Simulation summary

Within DFT-LDA, monoclinic Ru$_2$Ni$_2$Ge$_3$Si (Pm, #6) is found to have a density of states within about 0.2 eV of the Fermi level of 0.362 states/eV per atom.
Within r2SCAN+rVV10, rhombohedral CdAlAsS (R3m, #160) is found to have a bulk modulus of 70 GPa.
monoclinic intermetallic MgAu$_2$Zn$_2$Ga$_2$ (C2/m, #12) was studied in r²SCAN, where its permittivity at 633 nm (ε1) equals -2.5 and its permittivity at 633 nm (ε2) equals 24.
trigonal Mg$_2$In$_2$Te$_5$ (magnesium indium telluride) (P$\bar{3}$m1, #164) (calculated at 300 K) was studied in r2SCAN+rVV10, where its median free path (heat carriers) equals 20 nm, its median speed (heat carriers) equals 1.5 km/s and its median lifetime (heat carriers) equals 12 ps.